Simulation summary

SrCa(O2)2 in C2 / r2SCAN meta-GGA / bulk over shear modulus 2.18 / longitudinal sound speed 6.00 km/s / transverse sound speed 3.20 km/s / mean sound speed 3.58 km/s / Debye temperature 443 K / minimum lattice thermal conductivity 1.2 W/(m K)
intermetallic Ti3TaCo2 in P4/mmm / r2SCAN meta-GGA (remark: metallic, and in good metals electrons carry most of the heat) / bulk over shear modulus 2.17 / longitudinal sound speed 5.56 km/s / transverse sound speed 2.97 km/s / mean sound speed 3.32 km/s / Debye temperature 403 K / minimum lattice thermal conductivity 1.1 W/(m K)